With r2SCAN+rVV10, we obtain for the Nd-Mg-Pt compound NdMg2Pt in No. 63 (partner: Mg(0001)) a W_ad on Mg(0001) (r²SCAN+rVV10) of 1.75 J/m2, a W_ad/W_coh with Mg(0001) (r²SCAN+rVV10) of 1.23 and an excess energy per unit area of the interface with magnesium (0001) at the r²SCAN+rVV10 level of 0.17 J/m2.
With r2SCAN+rVV10, we obtain for Ca2YO3 in Immm a W_ad on Mg(0001) (r²SCAN+rVV10) of 1.34 J/m2, an excess energy per unit area of the interface with magnesium (0001) at the r²SCAN+rVV10 level of 0.20 J/m2 and a W_ad/W_coh with Mg(0001) (r²SCAN+rVV10) of 0.95.